Simulation summary

[DFT (r2SCAN)] MgLiKTe2 in P21/c, No. 14: unit cell volume = 632.8 Å³, number of atoms in the cell = 20